[r2SCAN] AlOsRuTa (space group F-43m): optical reflectivity R at 450 nm = 55 %, optical reflectivity R at 550 nm = 52 %, optical reflectivity R at 633 nm = 51 %, optical reflectivity R at 650 nm = 51 %
[r²SCAN shifted to the HSE06 gap] Nb3AgO8 (space group Cm): n (λ = 589 nm, E nearly ⊥ bc) = 2.15, refractive index along the b axis at 589 nm = 2.19, n at 589 nm along the indicatrix axis 8° from the crystallographic c axis = 2.31